First-principles data

| Formula | Symmetry | Case | Theory | Remark | Result |
|---|---|---|---|---|---|
| CdAg₂O₄ | I4₁/a, #88 | - | r²SCAN | - | highest phonon frequency 648 cm-1; highest longitudinal phonon frequency at gamma 648 cm-1; mean phonon frequency 318 cm-1; Debye temperature of the mean phonon frequency 611 K; widest phonon gap 46 cm-1; zero point energy 59.2 meV/atom |
| P63mc BeO(11-20) on Pm-3m RbCaF3(100) | - | - | r2SCAN+rVV10 | - | work of separation 1.12 J/m²; shortest distance across 1.69 Å; interface dipole 2.92 eV |
| PtMnI₆ | P3̄1m, #162 | - | r2SCAN+U+rVV10 | - | energy of formation -0.39 eV/atom |
| VTi₃Te₆ | R3̄, #148 | - | r2SCAN+rVV10 | - | states at Fermi level with spin-orbit coupling 0.37 per eV per atom |
| C₁₄H₁₄CuN₂O₆ | P1̄, #2 | - | r2SCAN+rVV10 | - | field gradient Vzz (Cu) -15.1 ×10²¹ V/m²; field gradient's asymmetry (Cu) 0.14; quadrupole coupling size (Cu) 80.5 MHz; highest NQR line (Cu) 40.4 MHz |
| VNbN₂ | Imm2, #44 | +2.4% uniaxial strain along [001] | HSE12s | - | density of states within about 0.2 eV of the Fermi level 0.040 states/eV per atom |
| amorphous Sn56Si30In14 oxide | - | - | r2SCAN+rVV10 | a learned potential made the glass | harmonic heat capacity (100 K) 0.175 J/(g K); harmonic heat capacity (150 K) 0.261 J/(g K); harmonic heat capacity (200 K) 0.329 J/(g K); harmonic heat capacity (250 K) 0.383 J/(g K); harmonic heat capacity (300 K) 0.424 J/(g K); harmonic heat capacity (400 K) 0.481 J/(g K) |
| Li4NI | P4/nmm | - | optB88-vdW | - | hole mass (harmonic mean over directions) 1.064 m_e |